Calculated properties

[HSE06] Zr4Ti2VBi (Amm2, No. 38): conventional cell volume = 328.6 Å³, number of formula units Z = 2, volume per atom = 20.54 Å³